Simulation summary

| compound | space group | method | ρ (I ∥ a) at room temperature [micro-ohm cm] | ρ$_{b}$(300 K) [micro-ohm cm] | ρ (I ∥ c) at room temperature [micro-ohm cm] |
|---|---|---|---|---|---|
| Ru1 Th1 | Cmcm | PBEsol + spin-orbit coupling | 26 | 87 | 25 |